First-principles data

Co₃Ni₂Pd(001) surface (C2/m), slab: large
functional: RPBE
DFT-RPBE adsorption energy E_ads of O: 0.88 eV

keithconnite (Pd₂₀Te₇)
functional: RPBE
remark: +2.30 eV on another face
DFT-RPBE adsorption energy E_ads of O: 1.774 eV